DFT results

CuAg2IBr2 [Cmc21, orthorhombic] by r2SCAN+rVV10 -> convex hull distance ΔE_hull 52 meV atom⁻¹, cohesive energy 2.78 eV/atom, ρ 5.52 g/cm³, formation energy E_f calculated with spin–orbit coupling (SOC) -0.294 eV/atom
Cs5As2Cl2 [Cmce, orthorhombic] by r2SCAN+rVV10 -> convex hull distance ΔE_hull 16 meV atom⁻¹, cohesive energy 2.76 eV/atom, ρ 4.07 g/cm³
Al2CuO4 [Cm, monoclinic] by r2SCAN+U -> convex hull distance ΔE_hull 60 meV atom⁻¹, ρ 4.58 g/cm³ [observed: Al2CuO4 (spinel, Fd-3m): density 4.625 g/cm³ (X-ray density)]
Cd2ThBa2Sb4 [C2/m, monoclinic] by r2SCAN+rVV10 -> convex hull distance ΔE_hull 0.0 meV atom⁻¹, cohesive energy 3.69 eV/atom, ρ 6.76 g/cm³, formation energy E_f calculated with spin–orbit coupling (SOC) -0.953 eV/atom
TbCl2F [C2/c, monoclinic] by r²SCAN (remark: 4f levels left out) -> convex hull distance ΔE_hull 2 meV atom⁻¹, ρ 4.99 g/cm³
PtCeRa2O6 [Fm-3m, cubic] by r²SCAN -> convex hull distance ΔE_hull 0.0 meV atom⁻¹, cohesive energy 5.54 eV/atom, ρ 9.50 g/cm³, formation energy E_f calculated with spin–orbit coupling (SOC) -2.586 eV/atom
Hf2CrK2S6 [C2/m, monoclinic] by r²SCAN -> convex hull distance ΔE_hull 0.0 meV atom⁻¹, cohesive energy 4.87 eV/atom, ρ 4.24 g/cm³, formation energy E_f calculated with spin–orbit coupling (SOC) -1.627 eV/atom
C7H12Li2O11S [P-1, triclinic] by r2SCAN+rVV10 -> convex hull distance ΔE_hull 97 meV atom⁻¹, cohesive energy 4.62 eV/atom, ρ 1.83 g/cm³
Si [C2/m, monoclinic] by r²SCAN -> convex hull distance ΔE_hull 82 meV atom⁻¹, cohesive energy 4.59 eV/atom, ρ 2.23 g/cm³ [observed: Si (Fd-3m): cohesive energy 439 kJ/mol, or 4.55 eV per atom (standard atomisation enthalpy); Si (diamond cubic, Fd-3m): density 2.329 g/cm³ (298 K)]
Cs2CdSnCl6 [Fm-3m] by r2SCAN+rVV10 -> convex hull distance ΔE_hull 12 meV atom⁻¹, cohesive energy 3.20 eV/atom, ρ 3.80 g/cm³, formation energy E_f calculated with spin–orbit coupling (SOC) -1.778 eV/atom
GaTlSi3O8 [P-1, triclinic] by r²SCAN -> convex hull distance ΔE_hull 0.0 meV atom⁻¹, cohesive energy 5.82 eV/atom, ρ 4.25 g/cm³, formation energy E_f calculated with spin–orbit coupling (SOC) -2.603 eV/atom
VTiO4 [Cm, monoclinic] by r2SCAN+U -> convex hull distance ΔE_hull 28 meV atom⁻¹, ρ 3.99 g/cm³
Mo4ThRb4O16 [C2/c, monoclinic] by r²SCAN -> convex hull distance ΔE_hull 0.0 meV atom⁻¹, cohesive energy 5.57 eV/atom, ρ 4.50 g/cm³, formation energy E_f calculated with spin–orbit coupling (SOC) -2.491 eV/atom [observed: Mo4ThRb4O16 (triclinic): density 4.53 g/cm³ (single crystal)]
Rb2SiF6 [P63mc, hexagonal] by r²SCAN -> convex hull distance ΔE_hull 0.0 meV atom⁻¹, cohesive energy 4.69 eV/atom, ρ 3.70 g/cm³ [observed: Rb2SiF6 (Fm-3m): density 3.332 g/cm³ (293 K)]
Ti4FeBi6O18 [Fmm2, orthorhombic] by r2SCAN+U -> convex hull distance ΔE_hull 49 meV atom⁻¹, ρ 7.68 g/cm³, formation energy E_f calculated with spin–orbit coupling (SOC) -2.071 eV/atom
CrBeSm3S7 [P63, hexagonal] by r²SCAN (remark: 4f levels left out) -> convex hull distance ΔE_hull 34 meV atom⁻¹, ρ 4.91 g/cm³, net magnetic moment excluding 4f moments 0.00 μB per formula unit
Rb2O2Br2 [P-3m1, trigonal] by r2SCAN+rVV10 -> convex hull distance ΔE_hull 44 meV atom⁻¹, cohesive energy 3.02 eV/atom, ρ 2.99 g/cm³
MgCs2Br3Cl [Immm, orthorhombic] by r2SCAN+rVV10 -> convex hull distance ΔE_hull 11 meV atom⁻¹, cohesive energy 3.35 eV/atom, ρ 3.92 g/cm³
In5La3O12 [Ia-3d, cubic] by r²SCAN -> convex hull distance ΔE_hull 46 meV atom⁻¹, cohesive energy 5.41 eV/atom, ρ 6.58 g/cm³
Y2CaO4 [Fd-3m, cubic] by r²SCAN -> convex hull distance ΔE_hull 57 meV atom⁻¹, cohesive energy 6.73 eV/atom, ρ 4.23 g/cm³
Cr2P4O13 [P21/c, monoclinic] by r2SCAN+U -> convex hull distance ΔE_hull 0.0 meV atom⁻¹, ρ 3.19 g/cm³
Y2Tl3SbSe6 [C2/m, monoclinic] by r2SCAN+rVV10 -> convex hull distance ΔE_hull 3 meV atom⁻¹, cohesive energy 4.10 eV/atom, ρ 6.73 g/cm³, formation energy E_f calculated with spin–orbit coupling (SOC) -1.160 eV/atom
Cr(NH3)F3 [Aem2] by r2SCAN+U+rVV10 -> convex hull distance ΔE_hull 0.0 meV atom⁻¹, ρ 2.93 g/cm³
double perovskite Ca2FeWO6 [P21/c] by r2SCAN+U -> convex hull distance ΔE_hull 0.0 meV atom⁻¹, ρ 5.85 g/cm³
MgSbS2Br [C2/m] by r2SCAN+rVV10 -> convex hull distance ΔE_hull 0.0 meV atom⁻¹, cohesive energy 3.49 eV/atom, ρ 4.15 g/cm³, formation energy E_f calculated with spin–orbit coupling (SOC) -1.032 eV/atom
Ti2RbSbO6 [C2/c, monoclinic] by r²SCAN -> convex hull distance ΔE_hull 83 meV atom⁻¹, cohesive energy 5.58 eV/atom, ρ 3.83 g/cm³, formation energy E_f calculated with spin–orbit coupling (SOC) -2.602 eV/atom
ordered Cs0.8Rb0.2Cl [Immm, orthorhombic] by r2SCAN+rVV10 -> convex hull distance ΔE_hull 36 meV atom⁻¹, cohesive energy 3.34 eV/atom, ρ 3.28 g/cm³
Mo2GdFrO8 [P2/c, monoclinic] by r2SCAN+U -> convex hull distance ΔE_hull 0.0 meV atom⁻¹, ρ 5.75 g/cm³, formation energy E_f calculated with spin–orbit coupling (SOC) -2.517 eV/atom
UHg2RbCl6 [P-3m1, trigonal] by r2SCAN+rVV10 -> convex hull distance ΔE_hull 144 meV atom⁻¹, cohesive energy 3.22 eV/atom, ρ 4.52 g/cm³, formation energy E_f calculated with spin–orbit coupling (SOC) -1.592 eV/atom
ZrAgGe2O7 [C2, monoclinic] by r²SCAN -> convex hull distance ΔE_hull 73 meV atom⁻¹, cohesive energy 5.27 eV/atom, ρ 5.16 g/cm³
PaBaKO4 [I4mm, tetragonal] by r²SCAN -> convex hull distance ΔE_hull 0.0 meV atom⁻¹, cohesive energy 6.19 eV/atom, ρ 5.97 g/cm³, formation energy E_f calculated with spin–orbit coupling (SOC) -3.255 eV/atom
Mg3BaSiN4 [I41/a, tetragonal] by r²SCAN -> convex hull distance ΔE_hull 0.0 meV atom⁻¹, cohesive energy 4.58 eV/atom, ρ 4.16 g/cm³